At the r2SCAN meta-GGA level, RbLuCuS3 (Cmcm) shows an energy above the convex hull of 39 meV atom⁻¹, a cohesive energy (E_coh) of 4.43 eV per atom, a DOS at EF of 0.55 per eV per atom, a bare linear specific-heat coefficient γb of 7.68 mJ/(mol K²) and a density of 4.81 g/cm³.
At the r2SCAN+rVV10 level, At2Br3Fr6 (C2/m) shows an energy above the convex hull of 76 meV atom⁻¹, a DOS at EF of 0.19 per eV per atom, a bare linear specific-heat coefficient γb of 4.8 mJ/(mol K²), a density of 4.99 g/cm³ and a formation energy E_f calculated with spin–orbit coupling (SOC) of -1.542 eV per atom.
According to r2SCAN meta-GGA, DyGa2Ni (Cmcm) has an energy above the convex hull of 0.0 meV atom⁻¹, a DOS at EF of 0.36 per eV per atom, a bare linear specific-heat coefficient γb of 3.44 mJ/(mol K²) and a density of 8.83 g/cm³.
According to r2SCAN meta-GGA, MnPd8Te2 (C2/m) has an energy above the convex hull of 21 meV atom⁻¹, a cohesive energy (E_coh) of 4.01 eV per atom, a DOS at EF of 0.39 per eV per atom, a bare linear specific-heat coefficient γb of 10.0 mJ/(mol K²), a density of 10.43 g/cm³ and a formation energy E_f calculated with spin–orbit coupling (SOC) of -0.309 eV per atom.
At the r2SCAN meta-GGA level, PaPt5 (F-43m) shows an energy above the convex hull of 0.0 meV atom⁻¹, a cohesive energy (E_coh) of 6.61 eV per atom, a DOS at EF of 0.38 per eV per atom, a bare linear specific-heat coefficient γb of 5.34 mJ/(mol K²), a density of 19.23 g/cm³ and a formation energy E_f calculated with spin–orbit coupling (SOC) of -0.799 eV per atom.
At the r2SCAN meta-GGA level, BiGa2Sc8 (C2/m) shows an energy above the convex hull of 76 meV atom⁻¹, a cohesive energy (E_coh) of 4.05 eV per atom, a DOS at EF of 0.75 per eV per atom, a bare linear specific-heat coefficient γb of 19.6 mJ/(mol K²), a density of 4.81 g/cm³ and a formation energy E_f calculated with spin–orbit coupling (SOC) of -0.390 eV per atom.
At the r2SCAN meta-GGA level, Bi14O24W (I4/m) shows an energy above the convex hull of 121 meV atom⁻¹, a cohesive energy (E_coh) of 4.06 eV per atom, a DOS at EF of 0.21 per eV per atom, a bare linear specific-heat coefficient γb of 19.5 mJ/(mol K²), a density of 9.09 g/cm³ and a formation energy E_f calculated with spin–orbit coupling (SOC) of -1.128 eV per atom.
At the r2SCAN meta-GGA level, CoHfRhSc (F-43m) shows an energy above the convex hull of 65 meV atom⁻¹, a cohesive energy (E_coh) of 5.82 eV per atom, a DOS at EF of 0.35 per eV per atom, a bare linear specific-heat coefficient γb of 3.28 mJ/(mol K²), a density of 9.73 g/cm³ and a formation energy E_f calculated with spin–orbit coupling (SOC) of -0.682 eV per atom.
According to r2SCAN meta-GGA, MgN4Ti3 (Cmmm) has an energy above the convex hull of 0.0 meV atom⁻¹, a cohesive energy (E_coh) of 6.13 eV per atom, a DOS at EF of 0.31 per eV per atom, a bare linear specific-heat coefficient γb of 5.84 mJ/(mol K²) and a density of 4.87 g/cm³.
According to r2SCAN meta-GGA, ZrNiIrZn (I-4m2) has an energy above the convex hull of 67 meV atom⁻¹, a cohesive energy (E_coh) of 5.31 eV per atom, a DOS at EF of 0.32 per eV per atom, a bare linear specific-heat coefficient γb of 2.96 mJ/(mol K²), a density of 11.39 g/cm³ and a formation energy E_f calculated with spin–orbit coupling (SOC) of -0.566 eV per atom.
At the r2SCAN meta-GGA level, Al12Au7Ca2 (P-3) shows an energy above the convex hull of 50 meV atom⁻¹, a cohesive energy (E_coh) of 3.91 eV per atom, a DOS at EF of 0.34 per eV per atom, a bare linear specific-heat coefficient γb of 16.6 mJ/(mol K²), a density of 7.66 g/cm³ and a formation energy E_f calculated with spin–orbit coupling (SOC) of -0.559 eV per atom.
At the r2SCAN meta-GGA level, InSnTi4 (C2/m) shows an energy above the convex hull of 41 meV atom⁻¹, a cohesive energy (E_coh) of 4.34 eV per atom, a DOS at EF of 0.64 per eV per atom, a bare linear specific-heat coefficient γb of 9.12 mJ/(mol K²), a density of 6.43 g/cm³ and a formation energy E_f calculated with spin–orbit coupling (SOC) of -0.277 eV per atom.
At the r2SCAN meta-GGA level, CoInNiZr (F-43m) shows an energy above the convex hull of 0.0 meV atom⁻¹, a cohesive energy (E_coh) of 4.76 eV per atom, a DOS at EF of 0.21 per eV per atom, a bare linear specific-heat coefficient γb of 2.00 mJ/(mol K²) and a density of 8.60 g/cm³.
At the r2SCAN meta-GGA level, Fe3Lu2Si5 (P4/mnc) shows an energy above the convex hull of 0.0 meV atom⁻¹, a cohesive energy (E_coh) of 5.15 eV per atom, a DOS at EF of 0.32 per eV per atom, a bare linear specific-heat coefficient γb of 7.6 mJ/(mol K²) and a density of 7.83 g/cm³.
According to r2SCAN meta-GGA, Ga5GeSr2 (Cmcm) has an energy above the convex hull of 52 meV atom⁻¹, a cohesive energy (E_coh) of 3.19 eV per atom, a DOS at EF of 0.28 per eV per atom, a bare linear specific-heat coefficient γb of 5.28 mJ/(mol K²) and a density of 5.49 g/cm³.
According to r2SCAN+U+rVV10, FeAmI6 (C2/m) has an energy above the convex hull of 86 meV atom⁻¹, a DOS at EF of 0.51 per eV per atom, a bare linear specific-heat coefficient γb of 9.52 mJ/(mol K²), a density of 5.66 g/cm³ and a formation energy E_f calculated with spin–orbit coupling (SOC) of -0.777 eV per atom.
At the r2SCAN meta-GGA level, Ag2Au9Ga (P4/mmm) shows an energy above the convex hull of 31 meV atom⁻¹, a cohesive energy (E_coh) of 3.33 eV per atom, a DOS at EF of 0.28 per eV per atom, a bare linear specific-heat coefficient γb of 7.9 mJ/(mol K²), a density of 16.44 g/cm³ and a formation energy E_f calculated with spin–orbit coupling (SOC) of -0.049 eV per atom.
At the r2SCAN meta-GGA level, La2Pd9Sb3 (Cmcm) shows an energy above the convex hull of 0.0 meV atom⁻¹, a cohesive energy (E_coh) of 4.51 eV per atom, a DOS at EF of 0.45 per eV per atom, a bare linear specific-heat coefficient γb of 14.8 mJ/(mol K²), a density of 9.99 g/cm³ and a formation energy E_f calculated with spin–orbit coupling (SOC) of -0.765 eV per atom.
According to r2SCAN meta-GGA, tetragonal Ta (P-42_1m) has an energy above the convex hull of 0.0 meV atom⁻¹, a cohesive energy (E_coh) of 7.97 eV per atom, a DOS at EF of 0.69 per eV per atom, a bare linear specific-heat coefficient γb of 1.64 mJ/(mol K²), a density of 16.3 g/cm³ and a formation energy E_f calculated with spin–orbit coupling (SOC) of -0.013 eV per atom. In the lab, Ta (Im-3m) shows a cohesive energy of 186.9 kcal/mol (heat of atomization), a Sommerfeld coefficient of 5.9 mJ/(mol K²) (normal state, low-temperature heat capacity) and a density of 16.6 g/cm³ (bulk).
At the r2SCAN meta-GGA level, B6SiW12 (Im-3) shows an energy above the convex hull of 116 meV atom⁻¹, a cohesive energy (E_coh) of 7.40 eV per atom, a DOS at EF of 0.46 per eV per atom, a bare linear specific-heat coefficient γb of 20.5 mJ/(mol K²), a density of 16.32 g/cm³ and a formation energy E_f calculated with spin–orbit coupling (SOC) of -0.155 eV per atom.
According to r2SCAN meta-GGA, Ba4Mg2Sr3 (C2/m) has an energy above the convex hull of 66 meV atom⁻¹, a cohesive energy (E_coh) of 1.87 eV per atom, a DOS at EF of 1.11 per eV per atom, a bare linear specific-heat coefficient γb of 23.58 mJ/(mol K²) and a density of 3.08 g/cm³.
At the r2SCAN meta-GGA level, La2RhTl8 (P4/mmm) shows an energy above the convex hull of 0.0 meV atom⁻¹, a cohesive energy (E_coh) of 3.07 eV per atom, a DOS at EF of 0.44 per eV per atom, a bare linear specific-heat coefficient γb of 11.3 mJ/(mol K²), a density of 11.28 g/cm³ and a formation energy E_f calculated with spin–orbit coupling (SOC) of -0.382 eV per atom.
At the r2SCAN meta-GGA level, Pu3Zn22 (I4_1/amd) shows an energy above the convex hull of 0.0 meV atom⁻¹, a cohesive energy (E_coh) of 1.92 eV per atom, a DOS at EF of 0.45 per eV per atom, a bare linear specific-heat coefficient γb of 26.8 mJ/(mol K²) and a density of 9.01 g/cm³. In experiments on Pu3Zn22 (I41/amd), the density is 8.71 g/cm³ (X-ray density, X-ray diffraction).
At the r2SCAN+rVV10 level, Bi5Sc6Te (C2/m) shows an energy above the convex hull of 5 meV atom⁻¹, a cohesive energy (E_coh) of 4.32 eV per atom, a DOS at EF of 0.26 per eV per atom, a bare linear specific-heat coefficient γb of 7.3 mJ/(mol K²), a density of 7.53 g/cm³ and a formation energy E_f calculated with spin–orbit coupling (SOC) of -0.928 eV per atom.